DFT results

Zn$_3$CdO$_4$ (space group No. 12) was studied in SevenNet-l3i5 (machine-learned potential), where its cell volume V equals 177.5 Å³, its number of formula units Z equals 2 and its volume per atom equals 11.09 Å³.

Within PET-OMat-S+D3(BJ) (machine-learned potential), MgCaSbI (space group No. 166) is found to have a conventional cell volume (hexagonal axes, 24 atoms) of 774.3 Å³.

ZrAsP (space group No. 62) was studied in r2SCAN, where its conventional cell volume (Z = 4) equals 217.8 Å³ and its volume per atom equals 18.15 Å³.

Nb$_2$ScLaO$_8$ (space group No. 82) was studied in PBE, where its unit cell volume equals 308.5 Å³ and its number of formula units Z equals 2.

Zr$_4$OCl$_4$ (space group No. 166) was studied in r²SCAN+D4, where its volume of the unit cell (hexagonal axes, 54 atoms) equals 1150 Å³.

Ge4Sn2S3Se3 (space group Cm) was studied in MACE-MPA-0 (machine-learned potential) (remark: doubtful: it relaxed to a cell whose proportions differ from the given one's by over 8%), where its volume of the unit cell (24 atoms) equals 582.3 Å³ and its volume per atom equals 24.26 Å³.

Within CHGNet 0.3.0 (machine-learned potential), NbVO$_4$ (space group No. 113) is found to have a volume of the unit cell of 138.9 Å³ and a number of atoms in the cell of 12.

Within r2SCAN, Y$_2$Ca$_2$TeSe$_3$ (space group No. 139) is found to have a volume of the unit cell of 419.7 Å³ and a number of atoms in the cell of 16.

Lu2AlGaB8 (space group Amm2) was studied in PET-OMAD-S (machine-learned potential), where its unit-cell volume (24 atoms) equals 233.4 Å³.

Within r2SCAN, IrAlSr$_2$O$_6$ (space group No. 225) is found to have a unit cell volume of 458.0 Å³ and a number of formula units Z of 4.

Within r²SCAN+D4, InAg$_3$Cu (space group No. 8) is found to have a volume of the conventional unit cell (Z = 2) of 167.5 Å³ and a volume per atom of 16.75 Å³.

Within r2SCAN, Hg4ZnSe2Te3 (space group Imm2) is found to have a unit cell volume of 630.8 Å³ and a number of formula units Z of 2.

Y6MnSn2 (space group P-62m) was studied in r2SCAN, where its conventional cell volume equals 258.0 Å³ and its number of atoms in the cell equals 9.

Al$_2$Pd (space group No. 225) was studied in PBEsol, where its conventional cell volume (12 atoms) equals 206.4 Å³ and its volume per atom equals 17.20 Å³.

Within r²SCANh, Sr3Be5ZnAs6 (space group P31m) is found to have a unit cell volume of 294.4 Å³ and a number of atoms in the cell of 15.

Pd$_2$Mg (space group No. 62) was studied in HSE06, where its unit cell volume equals 184.6 Å³ and its number of atoms in the cell equals 12.

Within PBEsol, AuIr$_5$Rh$_4$ (space group No. 99) is found to have a unit cell volume (Z = 1) of 141.2 Å³.

Within PET-OMat-S+D3(BJ) (machine-learned potential), MoWO$_4$ (space group No. 8) is found to have a unit cell volume (12 atoms) of 139.7 Å³.

TaZrSiGe (space group No. 25) was studied in PBEsol, where its conventional cell volume (Z = 2) equals 135.8 Å³ and its volume per atom equals 16.98 Å³.

Within r²SCAN+U, V$_5$Ba$_2$O$_9$ (space group No. 123) is found to have a unit cell volume of 190.2 Å³ and a number of formula units Z of 1.

HgCd$_4$SSe$_4$ (space group No. 160) was studied in PET-OMat-S (machine-learned potential), where its unit-cell volume (hexagonal axes) equals 879.1 Å³ and its number of formula units Z equals 3.

Within PBEsol, SnTiSr$_2$O$_6$ (space group No. 87) is found to have a unit cell volume of 254.4 Å³, a number of atoms in the cell of 20 and a volume per atom of 12.72 Å³.

AlSr$_2$HO$_3$ (space group No. 107) was studied in r2SCAN, where its unit cell volume (14 atoms) equals 181.0 Å³.

Within PBEsol, SnNbAs (space group No. 129) is found to have a unit cell volume of 116.7 Å³ and a number of atoms in the cell of 6.